r²SCAN+rVV10 run on Na2AgSb [Cmcm] (remark: without LO-TO splitting) finished: maximum zone-center phonon frequency (no LO-TO splitting) = 211 cm⁻¹